formula, symmetry, case, method, result
Sc2Te3, Fddd, "interstitial H, in the growth that favours it most", r²SCAN+rVV10 with HSE06 band edges, formation energy with Fermi level in mid gap 1.77 eV
Y5SnS4, "I4/m, no. 87", -, r²SCAN+rVV10, shear modulus 51 GPa; Young's modulus 128 GPa
AlCl3, I4132, (310) surface, r2SCAN meta-GGA, surface ionization energy 8.29 eV
ScHfN, "P3m1, no. 156", -, r2SCAN meta-GGA, shear modulus 72 GPa; Young's modulus 185 GPa